W2IrPt (Cmmm) was studied in PET-OMAD-S (machine-learned potential), where its volume equals 14.9 Å³ per atom.